When C16H20CoN14 in P-1 is calculated with r²SCAN+rVV10, the mean Bader basin volume V_Bader of Co is 9.5 Å³, the mean Bader basin volume V_Bader of C is 7.4 Å³, the mean Bader basin volume V_Bader of N is 15.4 Å³ and the mean Bader basin volume V_Bader of H is 5.3 Å³.
We ran r2SCAN on rhombohedral TiVSe3 in R-3 and found that its energy above the ground-state hull is 44 meV/atom, its cohesive energy is 4.56 eV/atom and its mass density is 5.40 g/cm^3.
We ran HSE06 with spin–orbit coupling on p-type transport in tetragonal Cu4TiTe4 in I-42m and found that its peak relaxation-time-normalized power factor at 300 K with S at least 100 μV K⁻¹ in absolute value is 7.9 ×10¹⁰ W/(m K² s).
We ran HSE06 on cubic HfTe3O8 in Ia-3 and found that its high-frequency dielectric constant is 4.04, its refractive index n is 2.01, its Δn is 0.000, its reflectance in the transparent region below the gap is 0.113 and its electronic polarisability is 22.0 Å³ per formula unit.
We ran r2SCAN on monoclinic Ba2RhIrO6 in C2/m and found that its zz component of the Rh electric-field-gradient tensor in its principal axis system is 3.99 ×10²¹ V/m² and its EFG asymmetry parameter η at the Rh site is 0.76.
We ran r2SCAN on YNi3Si2 in P6/mmm and found that its d ln μ/d ln V of the magnetic moment μ is 1.44 and its bulk modulus B is 162 GPa.
When K2MgPd2O6 in C2/m is calculated with r²SCAN shifted to the HSE06 gap, the direct optical absorption onset E_onset at 1 μm⁻¹ is 3.45 eV, the calculated onset energy in excess of the band gap E_g is 0.21 eV, the direct optical absorption onset E_onset at 10 μm⁻¹ is 3.57 eV, the α at 589 nm (direct transitions only) is 0.00 per μm and the photovoltaic efficiency limit of a 0.5 μm film from direct optical transitions is 1.4 %.
When orthorhombic La2RuC in Immm is calculated with r²SCAN+rVV10, the stacking period per layer in the parent crystal is 7.18 Å and the nearest atom-pair distance across the interlayer gap is 4.53 Å.
When p-type transport in rhombohedral Ir2Se3 in R-3c is calculated with r²SCAN with spin–orbit coupling (remark: The undoped crystal's own electrons and holes change the coefficient by 10 μV/K or more up to 10¹⁸ per cm³ at 600 K and up to 10¹⁹ at 900 K, and the second set's often at heavier doping and lower temperature too. Those values hang on the gap, and on giving electrons and holes the same relaxation time. r2SCAN usually makes a gap too narrow. HSE06 gives these bands a gap of 1.07 eV), the Seebeck coefficient α for a doping density of 1e+18/cm³ at 600 K is 394 μV/K, the Seebeck coefficient α for a doping density of 1e+19/cm³ at 600 K is 408 μV/K, the Seebeck coefficient α for a doping density of 1e+20/cm³ at 600 K is 256 μV/K and the Seebeck coefficient α for a doping density of 1e+21/cm³ at 600 K is 131 μV/K.
We ran r²SCAN+D3(BJ) on orthorhombic Rh2CdLi3 in Cmmm and found that its formation energy per atom is -0.21 eV/atom.
When rhombohedral HfPt2S6 in R-3 is calculated with rVV10 (remark: doubtful), the electron effective mass m* is 0.74 m_e.
When CaLu2O4 in Pnma is calculated with r2SCAN, the O rms displacement from equilibrium along a, ⟨u_a²⟩^(1/2), at 298 K is 0.088 Å, the rms displacement of O along the b axis at 298 K is 0.074 Å and the O c-axis RMS displacement at 298 K is 0.080 Å.
We ran r²SCAN+rVV10 on monoclinic C15H18ClNO in P2_1 and found that its energy above the ground-state hull is 185 meV/atom, its cohesive energy is 4.76 eV/atom and its mass density is 1.36 g/cm^3.
When (SnO2)0.384(Ga2O3)0.185(In2O3)0.185(ZnO)0.247 glass is calculated with r²SCAN+rVV10 (remark: a learned potential made the glass; this method failed its lab check; its conductivities tend to be low), the Allen-Feldman thermal conductivity at 300 K is 0.784 W/(m K) and the thermal diffusivity α at 300 K is 0.308 mm²/s.
We ran r²SCAN+rVV10 on Ba6Pt2As in C2/m and found that its calculated energy gap is 0.00 eV.
When triclinic CdV2(P2O7)2 in P-1 is calculated with HSE06, the maximum absolute local magnetic moment on V (atomic-sphere integration) is 1.53 μB.
We ran r2SCAN on monoclinic BaIn3Sn2 in C2/m and found that its rigidity modulus is 18.1 GPa, its elastic modulus is 46.5 GPa, its Poisson ratio is 0.29, its mass density is 6.39 g/cm^3, its bulk modulus B is 36.3 GPa and its Ranganathan–Ostoja-Starzewski anisotropy index is 0.33.
We ran MPB, on r²SCAN with the gap of HSE06 on LiSr3Y3Sn5O18 in P21/m and found that its min. wavelength for anomalous dispersion (negative β_2) in a waveguide is 587 nm.
When monoclinic Sr2CaPuO6 in P2_1/c is calculated with r2SCAN, the energy above the ground-state hull is 0.0 meV/atom, the cohesive energy is 5.72 eV/atom, the mass density is 6.15 g/cm^3 and the energy of formation including the spin-orbit interaction is -3.172 eV/atom.
When monoclinic Sr2Co2Ge2N in C2/m is calculated with r2SCAN, the DOS at the Fermi level is 0.50 per eV per atom.
We ran r²SCAN+rVV10 on Ti(10-11) on top of CaGe2O5(10-1) (remark: this method failed a lab check: work of separation) and found that its work per unit area to separate the interface into two free surfaces is 5.42 J/m2.
When monoclinic LaRhPdSn2 in P2_1/m is calculated with r2SCAN, the mass density is 8.70 g/cm^3.
When tetragonal Ti4MoIr3 in I4/mmm is calculated with PBEsol with spin–orbit coupling, the plasma energy ħω_p is 3.6 eV, the square root of the mean-square Fermi velocity is 0.35 ×10⁶ m/s, the electronic density of states N(E_F) for both spin directions is 0.57 per eV per atom, the λ_ep is 0.44, the electron–phonon transport coupling constant λ_tr is 0.46 and the phonon energy at 50% of the integrated transport EPC strength λ_tr is 14 meV.
We ran r²SCAN+rVV10 with HSE06 band edges on cobalt replacing magnesium (Co_Mg) in orthorhombic MgZnSe2 in Pmn2_1 and found that its number of singly occupied orbitals in the +1 charge state is 4, its number of singly occupied orbitals in the 0 charge state is 3 and its number of singly occupied orbitals in the -1 charge state is 2.